According to r2SCAN meta-GGA, dysprosium vanadate (Pbcn) has a D_calc of 6.32 g/cm3 and a signed distance to the hull of all other phases (positive above) of 45 meV/atom. At the r2SCAN meta-GGA level, a (210)-oriented surface of full-Heusler ScCo₂Ge shows an E_surf of 2.01 J m⁻². At the r2SCAN meta-GGA level, a Re-for-W substitution in W₂₅O₇₅ glass (mean over sites, Fermi level at the valence band's top, against hcp Re and bcc W) (remark: the same calculation in HSE06 failed its lab check; a learned potential made the glass) shows a formation energy in charge state +1 of 0.48 eV, a formation energy in charge state 0 of 2.50 eV, a formation energy in charge state -1 of 5.06 eV and a formation energy in charge state -2 of 7.69 eV. According to r2SCAN+rVV10, Sr(SeH)I (P6₃mc) has a magnitude of C_Q(I) of 40.7 MHz and a position of the highest-frequency peak in the iodine NQR spectrum of 12.2 MHz. At the r2SCAN meta-GGA level, Nb₆PtSb (Pm3̄) shows a bare plasma frequency ω_pl of 2.81 eV, a root-mean-square Fermi velocity of 1.96 ×10⁵ m/s, a λ × ρ_0 of 14.0 ×10⁻¹⁶ Ω m² and a degree of spin polarization of the current of -7 %. According to r2SCAN+U, a (010)-oriented surface of FeSbO₃ (Pnma) (remark: perhaps lowered by a distortion) has an E_surf of 0.43 J m⁻². At the r2SCAN meta-GGA level, LaMgSi (I4/mmm) shows a shear modulus G of 42.2 GPa, an elastic modulus of 102 GPa, a Poisson's ratio of 0.21, a D_calc of 4.25 g/cm3, a bulk modulus of elasticity of 58.1 GPa and a universal elastic anisotropy (A_U) of 0.35. At the r2SCAN meta-GGA level, RhAl₈ (I4/mmm) shows a real part of the dielectric function at 633 nm of -24 and an imaginary part of the dielectric function at 633 nm of 30.